DFT results

crystal	space group	case	functional	theoretical E_gap [eV]
tetragonal K2CaCdSb2	P-4m2	-	PBEsol+D3(BJ)	0.68
Hf2Ni3Si4	P-3m1	on the lattice of Ti2Ni3Si4	DFT (LDA)	0.00
Pd3Ni	I4/mmm	(100) surface, 5.7 Å film	PBEsol+DMFT	0.00
monoclinic Ca3Zn2P4	C2/m	-	r²SCAN+D3(BJ)-ATM	0.00